First-principles data

InP, silicon substitutional on indium neighboring a phosphorus antisite on the indium site by HSE → transition level above valence band (+3/+2) 0.31 eV, transition level below conduction band (+3/+2) 1.04 eV, transition level above valence band (+2/+1) 0.49 eV, transition level below conduction band (+2/+1) 0.86 eV